- MgSnBr6 [#149]: HSE06 volume of the conventional unit cell (Z = 1) 228.0 Å³
- Al2HfS5 [P63mc]: r²SCAN+rVV10 unit cell volume 329.8 Å³, number of formula units Z 2
- Na2AuGa3 [#8]: r²SCAN unit-cell volume (Z = 2) 244.1 Å³, volume per atom 20.34 Å³
- TiMnPtGa [#216]: r²SCAN unit cell volume (Z = 4) 235.2 Å³
- GeTiO3 [#221]: WC cell volume 56.75 Å³, number of formula units Z 1, volume per atom 11.35 Å³
- Ba2HgAs2 [#25]: r²SCAN+rVV10 cell volume V (Z = 1) 160.9 Å³
- ScSiTe3 [#148]: HSE06+D3 volume of the conventional unit cell (hexagonal axes) 846.9 Å³, number of atoms in the cell 30
- HfTaN3 [Pnma]: r²SCAN volume of the conventional unit cell (Z = 4) 228.0 Å³, volume per atom 11.40 Å³